When Bi2SbTe5 in P-3m1 is calculated with r²SCAN+rVV10, the volume is 34.2 Å³/atom. We ran r²SCAN on Mg₂PdZn in Cmcm, no. 63 and found that its volume is 17.0 Å³/atom. When CaRh₂Se₄ in Pnma, no. 62 is calculated with r²SCAN, the volume is 20.2 Å³/atom. When Ac2PuTe3 in Immm is calculated with r²SCAN+rVV10, the volume is 35.4 Å³/atom.